CaSe2 [#12] by DFT-PBEsol => mean distance between the calcium site and the 6 closest atoms 2.937 Å